Calculated properties

formula & space group & method & result \\
\hline
C8H2Mn2O6 & R-3 & r2SCAN+rVV10 & K/G 4.03; longitudinal wave speed cL 5.25 km/s; S-wave velocity VS 2.27 km/s; average sound speed v_avg 2.56 km/s; Debye temp. 258 K; minimal lattice thermal conductivity (k_min) 0.63 W m⁻¹ K⁻¹ \\
In0.125Ga0.875As0.125Sb0.875/In0.1875Al0.8125As0.3125Sb0.6875 interface, (001) orientation, at the in-plane lattice constant of InAs & - & HSE06 with spin–orbit coupling & CBO (In0.1875Al0.8125As0.3125Sb0.6875 − In0.125Ga0.875As0.125Sb0.875) 0.565 eV; VBO (In0.125Ga0.875As0.125Sb0.875 − In0.1875Al0.8125As0.3125Sb0.6875) 0.482 eV; calculated Eg(In0.125Ga0.875As0.125Sb0.875) 0.422 eV; calculated Eg(In0.1875Al0.8125As0.3125Sb0.6875) 1.470 eV \\